Compound; Symmetry; Theory; Remark; Result
intermetallic Nb2PtAl3; #194; PBEsol; -; E_form -0.68 eV/atom
amorphous Si–C–N–O (65 at.% Si, 8 at.% C, 18 at.% N and 9 at.% O, 2.671 g/cc); -; r²SCAN+rVV10; a learned potential made the glass; scalar pressure P 0.1 GPa
intermetallic LiBaAlBi2; #119; r²SCAN+rVV10; -; "ab-plane hole mass 1.2 m0; hole effective mass along the c axis 0.052 m0"
intermetallic YAgAu2; #59; r²SCAN; -; "Vzz(Y) -1.29 ×10²¹ V/m²; yttrium electric field gradient (EFG) asymmetry parameter 0.55; Vzz(Ag) -2.87 ×10²¹ V/m²; silver electric field gradient (EFG) asymmetry parameter 0.72"
indium monoselenide (0001) [P6_3/mmc]/BaAgP(0001) junction; -; r²SCAN+rVV10 with HSE06 band edges; -; "valence-band edge of InSe above that of BaAgP -1.65 eV; conduction-band edge of InSe above that of BaAgP -1.26 eV"
intermetallic TiPd2Au3; #11; r²SCAN; -; E_form -0.37 eV/atom
intermetallic Ni2Cu3Zn4; #12; r²SCAN; -; atomic volume 11.9 Å³/atom
Pt2CdAl; P4/mmm; PBEsol+SOC; doubtful; mean Fermi speed 7.250 10⁵ m/s